Formula; Space group; System; Theory; Mean atomic volume [Å³/atom]
CdRhPdZn; F-43m; -; WC; 15.0
cubic titanium telluride Ti₇Te; Fm3̄m, no. 225; at 6 GPa; GFN1-xTB (tight binding); 17.5